Calculated properties

compound; symmetry; system; theory; result
AlB2-type TiB₂; P6/mmm, no. 191; under uniaxial strain of +2.4% in the [11̄00] direction, other dimensions fixed; GGA-PBEsol; "average nearest-neighbour interatomic distance 1.959 Å; minimum distance from Ti to its nearest neighbors 2.367 Å; longest Ti–neighbour distance in the first coordination sphere 2.393 Å"
face-centered tetragonal In; -; (110) plane strained biaxially by +1.5%, remaining dimensions unchanged; GGA-PBEsol; "average nearest-neighbour interatomic distance 3.301 Å; minimum distance from In to its nearest neighbors 3.301 Å; longest In–neighbour distance in the first coordination sphere 3.402 Å"
IrRh₅; -; slab model of the (100) surface, around 13 Å thick, {111} surface in the parent cubic setting, substitutional Pt on the outermost Rh sites; GGA-PBE; "average nearest-neighbour interatomic distance 2.680 Å; distance between the outermost atomic planes 11.22 Å; distance from a substituted site to the nearest host atom in the film 2.789 Å"
brucite MgH₂O₂; -; shear strain of +3.6% between the [112̄0] and [11̄00] directions; r²SCAN+D3(BJ); "average nearest-neighbour interatomic distance 1.183 Å; minimum distance from H to its nearest neighbors 0.963 Å; longest H–neighbour distance in the first coordination sphere 0.963 Å"
C49 TiSi₂; -; (001)-oriented surface, 7.1 Å thin film; GGA-PBEsol; "average nearest-neighbour interatomic distance 2.452 Å; geometric slab thickness excluding atomic radii 5.529 Å; minimum distance between any two atoms 2.368 Å"
monoclinic KO₃Cl; P2₁/m, no. 11; (010)-oriented surface, 11.2 Å thin film; r²SCAN; "average nearest-neighbour interatomic distance 1.732 Å; geometric slab thickness excluding atomic radii 10.61 Å; minimum distance between any two atoms 1.474 Å"
fluorite CdF₂; -; constrained to the CaF₂ lattice; GGA-PBEsol; "average nearest-neighbour interatomic distance 2.350 Å; mean distance d_avg of the 8 nearest atoms from the Cd site 2.350 Å"
wurtzite ZnO; P63mc; (10-10) surface, 8.4 Å film; r²SCAN; "average nearest-neighbour interatomic distance 1.905 Å; geometric slab thickness excluding atomic radii 6.549 Å; minimum distance between any two atoms 1.851 Å"
LiIn; Pm3̄m, no. 221; constrained to the LiAg lattice; GGA-PBEsol; "average nearest-neighbour interatomic distance 2.693 Å; mean distance d_avg of the 8 nearest atoms from the In site 2.693 Å"
Zn; -; (10-10) film, about 11 Å thick, with In for the outermost Zn; GGA-PBEsol; "average nearest-neighbour interatomic distance 2.586 Å; distance between the outermost atomic planes 10.22 Å; distance from a substituted site to the nearest host atom in the film 3.054 Å"
InAlN₂; P6̄m2, no. 187; constrained to the GaAlN₂ lattice; GGA-PBEsol; "average nearest-neighbour interatomic distance 1.908 Å; mean distance d_avg of the 3 nearest atoms from the In site 1.908 Å"
InI; Cmcm; sheet, 1 layer; rev-vdW-DF2; "average nearest-neighbour interatomic distance 3.226 Å; distance between the outermost atomic planes 3.606 Å; lattice parameter a 4.867 Å"
Au₂O₃; Fdd2, no. 43; (010)-oriented surface, 9.7 Å thin film; GGA-PBE; "average nearest-neighbour interatomic distance 1.990 Å; geometric slab thickness excluding atomic radii 8.500 Å; minimum distance between any two atoms 1.962 Å"
CoNi₂Si₆; Immm, no. 71; (100)-oriented surface, 5.7 Å thin film; r²SCAN; "average nearest-neighbour interatomic distance 2.287 Å; geometric slab thickness excluding atomic radii 3.827 Å; minimum distance between any two atoms 2.254 Å"
MgSiO₃; C2/m, no. 12; (100)-oriented surface, 10.3 Å thin film; GGA-PBEsol; "average nearest-neighbour interatomic distance 1.774 Å; geometric slab thickness excluding atomic radii 9.231 Å; minimum distance between any two atoms 1.625 Å"
MgB₂; P6/mmm, no. 191; constrained to the LuB₂ lattice; GGA-PBEsol; "average nearest-neighbour interatomic distance 2.106 Å; mean distance d_avg of the 12 nearest atoms from the Mg site 2.605 Å"
W₃Si; Pm3̄n, no. 223; constrained to the Cr₃Si lattice; GGA-PBEsol; "average nearest-neighbour interatomic distance 2.298 Å; mean distance d_avg of the 14 nearest atoms from the W site 2.594 Å"
TiSn₂S₃Se₃; R3, no. 146; isolated sheet, 2L; r²SCAN+D3(BJ); "average nearest-neighbour interatomic distance 2.527 Å; distance between the outermost atomic planes 9.016 Å; mean interlayer distance 6.064 Å"
VCoNiSi₃; R3m, no. 160; (112̄0)-oriented surface, 5.7 Å thin film; GGA-PBEsol; "average nearest-neighbour interatomic distance 2.267 Å; geometric slab thickness excluding atomic radii 3.885 Å; minimum distance between any two atoms 2.230 Å"
IrRhZnGe; F4̄3m, no. 216; (110)-oriented surface, 4.3 Å thin film; GGA-PBE; "average nearest-neighbour interatomic distance 2.584 Å; geometric slab thickness excluding atomic radii 2.619 Å; minimum distance between any two atoms 2.542 Å"
Y₂ScGaN₄; R3̄m, no. 166; constrained to the Y₂ScInN₄ lattice; GGA-PBEsol; "average nearest-neighbour interatomic distance 2.327 Å; mean distance d_avg of the 6 nearest atoms from the Ga site 2.276 Å"
GaAlN₂; P4/mmm, no. 123; under uniaxial strain of +1.5% in the [110] direction, other dimensions fixed; GGA-PBEsol; "average nearest-neighbour interatomic distance 2.071 Å; minimum distance from Ga to its nearest neighbors 2.071 Å; longest Ga–neighbour distance in the first coordination sphere 2.102 Å"
CoAgAl₃; P3m1, no. 156; constrained to the CoCuAl₃ lattice; GGA-PBEsol; "average nearest-neighbour interatomic distance 2.387 Å; mean distance d_avg of the 11 nearest atoms from the Ag site 2.607 Å"
ScYN2; P4/nmm; on the lattice of ScInN2; r²SCAN; "average nearest-neighbour interatomic distance 2.212 Å; mean distance d_avg of the 6 nearest atoms from the Y site 2.325 Å"